Simulation summary

Within r²SCAN, Mg3Si9B36C [R3m] is found to have an electron Frohlich coupling of 1.05, an electron polaron binding of 22 meV, an electron polaron mass of 0.49 m_e, a hole Frohlich coupling of 1.59, a hole polaron binding of 34 meV and a hole polaron mass of 1.2 m_e.
Mg2Cd3S4Se [Imm2] was studied in r²SCAN (remark: without LO-TO splitting), where its highest zone-center phonon equals 372 cm⁻¹.
Within r2SCAN+rVV10, TlPb2Cl5 [P21/c] is found to have an energy above hull of 0.0 meV/atom, a cohesive energy of 3.31 eV/atom, a density of 6.09 g/cm³ and a formation energy with spin-orbit coupling of -1.313 eV/atom.
Within r²SCAN, FrCaAsO4 [P21/m] is found to have an energy above hull of 0.0 meV/atom, a density of 4.97 g/cm³ and a formation energy with spin-orbit coupling of -2.225 eV/atom.
Within r²SCAN, Mn3NiPt4 [Cmmm] is found to have a states at Fermi level with spin-orbit coupling of 0.57 per eV per atom and a cohesive energy with spin-orbit coupling of 4.94 eV/atom.
As vacancy in SbAs3Se6 [P21/m] (site 2e at 0.59 0.25 0.63) was studied in HSE, where its transition level above valence band (+1/-3) equals 0.40 eV and its transition level below conduction band (+1/-3) equals 0.54 eV.
Within HSE, diffusion of interstitial Na in C (diamond-cubic, singly positive) is found to have a migration barrier (in all three dimensions) of 2.10 eV.
Within r2SCAN+rVV10, the (1 5 0) Ba2MgAsP surface [Cmc21] is found to have a surface energy of 0.77 J/m².
Within r2SCAN+U, ZnCrO(AsO4) [Pnma] is found to have a bulk modulus of 75 GPa.
Within r²SCAN, Ca3Mg2Pd4 [C2/m] is found to have an elastic constant (C11) of 72.6 GPa, an elastic constant (C12) of 38.7 GPa, an elastic constant (C13) of 41.2 GPa, an elastic constant (C22) of 96.5 GPa, an elastic constant (C23) of 47.7 GPa and an elastic constant (C33) of 94.7 GPa.
C7H7NO [P21/c] was studied in r2SCAN+rVV10 shifted to the HSE06 gap, where its refractive index at 589 nm (at 5° from a) equals 1.61, its refractive index at 589 nm (nearly perpendicular to the ab plane) equals 1.86 and its refractive index at 589 nm (along b) equals 1.88.
Within HSE, a F substitutional on O (F_O) in SrAgAsO4 [Cmcm] (site (0, 0.25, 0.56), multiplicity 8, Wyckoff letter f) is found to have a transition level above valence band (+1/-1) of 2.01 eV and a transition level below conduction band (+1/-1) of 1.12 eV.
Within r2SCAN+rVV10, a-HfO2–Al2O3–SiO2 (80.9 mol% HfO2, 9.3 mol% Al2O3, 9.8 mol% SiO2) (remark: a learned potential made the glass) is found to have a density of 8.06 g/cm³.
C11H8N3NiS4 [P-1] was studied in r2SCAN+rVV10, where its energy above hull equals 280 meV/atom, its cohesive energy equals 4.93 eV/atom and its density equals 1.74 g/cm³.
Within r2SCAN+rVV10, Ti2At3Cl3 [P-62m] is found to have an energy above hull of 27 meV/atom, a density of 5.11 g/cm³ and a formation energy with spin-orbit coupling of -1.249 eV/atom.
Within r2SCAN+rVV10, K3TaPo4 [I-43m] is found to have a volume of 40.0 Å³ per atom.